crystal  symmetry  method  V/N [Å³/atom]
rhombohedral Fe6CoSn  No. 166  r²SCAN  12.7